First-principles data

Calculations on neutral Zr_Os in CsCl-type OsZr (supercell of 32 atoms, under zirconium-rich conditions) with DFT (PBE) yield a formation energy of 0.89 eV.